Calculated properties

LDA gives ZrWO<sub>5</sub> in I4mm a volume of the unit cell (Z = 2) of 262.9 Å³.
r2SCAN predicts that Cu<sub>4</sub>V<sub>2</sub>O<sub>9</sub> in P-1 has a unit cell volume (Z = 1) of 198.5 Å³.